DFT results

According to MEAM (force field), monoclinic Fe3Mn (#12) has a unit cell volume of 95.46 Å³ and a number of formula units Z of 2. According to HSE06+D3(BJ), LiSeO3F (C2/m) has a unit cell volume of 327.4 Å³ and a number of atoms in the cell of 24. According to r2SCAN+rVV10, Rb3SnS3 (C2/m) has a conventional cell volume of 922.9 Å³, a number of atoms in the cell of 28 and a volume per atom of 32.96 Å³. According to PET-OMAD-S (machine-learned potential), monoclinic Zn4BeSe4Te (#8) has a cell volume of 443.8 Å³, a number of atoms in the cell of 20 and a volume per atom of 22.19 Å³.